r²SCAN+rVV10 gives Zr5RuSb3 [P63/mcm] a total magnetic moment of 0.00 μB/formula unit.
r2SCAN meta-GGA gives VRh4Zn5 [Cmmm] a M_tot per f.u. of 0.00 μB.
r²SCAN+rVV10 predicts that Ga7AlO12 [R-3] has a total spin moment per formula unit of 0.00 μB.
GGA-PBEsol gives UNI [P4/nmm] a net moment of 2.00 μB/formula unit.
r2SCAN meta-GGA gives BiFeO3 [R3c] (remark: not the ground state) a total spin moment per formula unit of 4.70 μB.
r2SCAN meta-GGA gives Sr2Ca(PO4)2 [R-3m] a M_tot per f.u. of 0.00 μB.
DFT-LDA predicts that Hf2WTiO8 [Cmm2] (remark: another spin order may be lower) has a magnetic moment of 1.28 μB/formula unit.
r2SCAN meta-GGA predicts that Sc2BiSb [R-3m] has a net moment of 0.00 μB/formula unit.